Computed values

Within r2SCAN+rVV10, TlC6OF5 in P-1 is found to have a field gradient Vzz (Tl) of 11.7 ×10²¹ V/m², a field gradient's asymmetry (Tl) of 0.86, a field gradient Vzz (O) of 14.2 ×10²¹ V/m², a field gradient's asymmetry (O) of 0.53, a quadrupole coupling size (O) of 8.82 MHz and a highest NQR line (O) of 2.52 MHz.

Within DFT-r2SCAN, Rb2Pd(NO2)2Cl2 in Cmce is found to have a field gradient Vzz (Rb) of 1.42 ×10²¹ V/m², a field gradient's asymmetry (Rb) of 0.67, a quadrupole coupling size (Rb) of 4.57 MHz, a highest NQR line (Rb) of 2.45 MHz, a field gradient Vzz (N) of -7.69 ×10²¹ V/m² and a field gradient's asymmetry (N) of 0.31.

Within r2SCAN+U+rVV10, RbPbMnCl5 in C2/c is found to have a field gradient Vzz (Mn) of 1.88 ×10²¹ V/m², a field gradient's asymmetry (Mn) of 0.72, a quadrupole coupling size (Mn) of 15.0 MHz and a highest NQR line (Mn) of 4.15 MHz.

the Sr-Cu-Al compound SrCuAl3 in I4mm was studied in DFT-r2SCAN, where its field gradient Vzz (Sr) equals 3.12 ×10²¹ V/m², its field gradient's asymmetry (Sr) equals 0.00, its quadrupole coupling size (Sr) equals 23.0 MHz, its highest NQR line (Sr) equals 3.83 MHz, its field gradient Vzz (Cu) equals -0.73 ×10²¹ V/m² and its field gradient's asymmetry (Cu) equals 0.00.